Computed values

- orthorhombic LaMg2TaN4 (space group No. 31): r2SCAN meta-GGA percent change of axes for 1 percent of volume (a) 0.01, percent change of axes for 1 percent of volume (b) 0.61, percent change of axes for 1 percent of volume (c) 0.38
- ThCr2Si2-type LaCo2P2 (space group No. 139): r2SCAN meta-GGA percent change of axes for 1 percent of volume (a) 0.22, percent change of axes for 1 percent of volume (c) 0.56